Computed values

- SrBi2Se4 (space group R-3m), no spin: r2SCAN crystal density 6.38 g/cm³, energy of cohesion 3.31 eV/atom
- GaSe (space group P-6m2): r2SCAN+rVV10 crystal density 5.03 g/cm³, formation energy with respect to competing phases -90 meV per atom, energy of cohesion 3.54 eV/atom [observed: GaSe (hexagonal): density = 5.03 g/cm³ (300 K)]